DFT results

| Compound | Symmetry | Theory | Remark | Result |
|---|---|---|---|---|
| LaSiTe$_{3}$ | P2$_{1}$/c, no. 14 | r²SCAN+rVV10 | - | total magnetic moment per formula unit 0.00 μ_B |
| ScGe$_{3}$N$_{5}$ | P2$_{1}$, no. 4 | DFT-r2SCAN | - | magnetic moment per formula unit 0.00 μB |
| 1T-VTe$_{2}$ | P$\bar{3}$m1, no. 164 | DFT (LDA) | - | magnetic moment 0.00 μB/formula unit |
| FeCrSi$_{2}$ | P2$_{1}$, no. 4 | DFT-r2SCAN | the magnetic order is undecided | total magnetic moment per formula unit 0.00 μB |
| CrCuO$_{2}$ | C2/m, no. 12 | rev-vdW-DF2 | - | total spin moment 0.00 μB per formula unit |
| Mo$_{7}$AlO$_{12}$ | R$\bar{3}$, no. 148 | r²SCAN+U | - | net magnetic moment 0.00 μB per formula unit |
| Sr2YbNbO6 | P21/c | HSE06+D3 | - | total magnetic moment per formula unit 1.0 μ_B |
| Sr$_{2}$AgHg$_{2}$As$_{3}$O$_{12}$ | I4$_{1}$/acd, no. 142 | DFT-r2SCAN | - | net moment 0.00 μB/formula unit |
| Y2WO6 | P2/c | DFT-r2SCAN | - | total magnetic moment 0.00 μB per formula unit |
| TiP-type HfAs | P63/mmc | DFT-r2SCAN | - | magnetic moment per formula unit 0.00 μB |
| CoMgO$_{2}$ | P4/mmm, no. 123 | TM | not the ground state | net moment per formula unit 2.30 μB |
| GaCoRuV | F$\bar{4}$3m, no. 216 | DFT-r2SCAN | other calculations of this phase find no net moment | magnetic moment 1.01 μB per formula unit |
| IrFe$_{3}$ | R$\bar{3}$m, no. 166 | DFT-r2SCAN | - | net magnetic moment 9.50 μB per formula unit |
| Tm$_{5}$S$_{7}$ | C2/m, no. 12 | r²SCAN+rVV10 | 4f moments left out | total magnetic moment per formula unit 0.00 μB |
| YNi3Zn9 | C2/m | DFT-r2SCAN | - | total magnetic moment per formula unit 0.00 μ_B |
| USrON$_{2}$ | Pnma, no. 62 | DFT-r2SCAN | - | net moment per formula unit 0.00 μB |
| NiPd$_{3}$Co$_{4}$ | Immm, no. 71 | DFT-r2SCAN | another spin order may be lower | net moment 9.39 μB/formula unit |
| CsAgI3 | I4/mmm | r²SCAN+rVV10 | - | total magnetic moment per formula unit 0.00 μ_B |
| AlGaInCoIr$_{2}$Ti$_{3}$ | Pm, no. 6 | DFT-PBEsol | - | total magnetic moment per formula unit 0.25 μ_B |
| TlCu2SbSe4 | P3121 | r²SCAN+rVV10 | - | total spin moment 0.00 μB/formula unit |
| Dy$_{2}$O$_{2}$Se | P$\bar{3}$m1, no. 164 | HSEsol | other calculations of this phase find no net moment | total magnetic moment per formula unit 10.0 μ_B |
| Sr$_{3}$GeN | Pm$\bar{3}$m, no. 221 | DFT-r2SCAN | - | total spin moment 0.5 μB per formula unit |
| Ga$_{5}$La$_{3}$GeO$_{14}$ | P321, no. 150 | DFT-r2SCAN | - | total magnetic moment 0.00 μB/formula unit |
| FeCo4Ni3 | P-4m2 | DFT-PBE | another spin order may be lower | total spin moment 11.16 μB/formula unit |